Computed values

| Compound | Space group | Method | Remark | Result |
|---|---|---|---|---|
| IrSbS | Pca21, no. 29 | r2SCAN+rVV10 | - | magnetic moment 0.00 μB/formula unit |
| Sc4C2S | R-3m, no. 166 | r²SCAN | the magnetic order is undecided | total spin moment 0.38 μB/formula unit |
| barium strontium ruthenium selenide (Ba2SrRuSe6) | I4/m, no. 87 | GGA-PBEsol | another spin order may be lower | net moment m per formula unit 0.70 μ_B |
| praseodymium cobalt titanium oxide (Pr2CoTiO6) | Fm-3m, no. 225 | rev-vdW-DF2+U | another spin order may be lower | magnetic moment 4.92 μB per formula unit |
| Y7Al24WO48 | C2 | r²SCAN | the magnetic order is undecided | total spin moment per formula unit 3.00 μB |
| Mn2Ni4MgSi | R-3m | optB88-vdW | another spin order may be lower | magnetic moment 7.86 μB per formula unit |
| europium nickel aluminum silicide (EuNiAl4Si2) | P4/mmm, no. 123 | r²SCAN | - | total magnetic moment per formula unit 6.90 μB |
| LaGeP2 | P21/m, no. 11 | r2SCAN+rVV10 | - | total spin moment 0.00 μB per formula unit |